CdMg5S6 (P31m, #157) by PBEsol => mean atomic volume 22.9 A^3/atom
Re2SrN4 (Cmm2, #35) by r2SCAN => mean atomic volume 12.7 A^3/atom
Ga2SeS (Pmn21) by PBEsol (remark: doubtful) => mean atomic volume 23.6 A^3/atom
AlBN2 (P-4m2, #115), (110)-plane biaxial strain: -1% by PBEsol => mean atomic volume 8.0 A^3/atom